Simulation summary

Within PBE+D3(BJ), MoTeSe (space group R3m, no. 160) is found to have a cell volume V (hexagonal axes) of 195.8 Å³ and a number of formula units Z of 3.

Within hybrid DFT (HSE06), CuIrNiAl (space group Pmmm) is found to have a cell volume V of 49.43 Å³ and a number of atoms in the cell of 4.

Within DFT (r2SCAN), Cu$_2$InCrSe$_4$ (space group Pm, no. 6) is found to have a cell volume V (Z = 1) of 165.4 Å³.

Within r2SCAN+rVV10, ZrNbMoS5 (space group P3m1) is found to have a cell volume V (Z = 1) of 149.4 Å³.

Within DFT (PBEsol), Cu$_4$Ge$_2$Te$_3$Se$_3$ (space group P1, no. 1) is found to have a cell volume V of 282.9 Å³, a number of formula units Z of 1 and a volume per atom of 23.58 Å³.

Within DFT (LDA), InMnF$_4$ (space group P-43m, no. 215) (remark: not the ground state) is found to have a cell volume V (6 atoms) of 104.1 Å³.

Within hybrid DFT (HSE06), barium hexafluorozirconate (space group Fm-3m, no. 225) is found to have a cell volume V (Z = 4) of 782.2 Å³.

ReFeB2 (space group Amm2) was studied in HSEsol (remark: doubtful), where its cell volume V equals 72.56 Å³, its number of atoms in the cell equals 8 and its volume per atom equals 9.069 Å³.

Within r2SCAN+rVV10, silver diphosphide (space group P2$_1$/c, no. 14) is found to have a cell volume V of 223.8 Å³ and a number of formula units Z of 4.

AlBNAs (space group R3m, no. 160) was studied in DFT (LDA), where its cell volume V (hexagonal axes, Z = 3) equals 145.9 Å³ and its volume per atom equals 12.16 Å³.

Within DFT (r2SCAN), La$_2$Cu$_2$Cd (space group Immm, no. 71) is found to have a cell volume V (10 atoms) of 236.5 Å³.

LiHg$_2$GaTe$_4$ (space group I-42m, no. 121) was studied in PBEsol+D3(BJ), where its cell volume V equals 495.4 Å³ and its number of formula units Z equals 2.

Within WC, SrZrIrAl (space group F-43m, no. 216) is found to have a cell volume V (16 atoms) of 304.9 Å³ and a volume per atom of 19.06 Å³.

Within hybrid DFT (HSE06), monoclinic zirconium molybdate (space group C2/c, no. 15) is found to have a cell volume V of 576.4 Å³ and a number of atoms in the cell of 44.

Within DFT (r2SCAN), titanium (space group P6/mmm, no. 191) is found to have a cell volume V of 51.03 Å³ and a number of atoms in the cell of 3.

CoMn7 (space group Fm-3m) was studied in PET-OMat-S (machine-learned potential), where its cell volume V equals 356.7 Å³ and its number of formula units Z equals 4.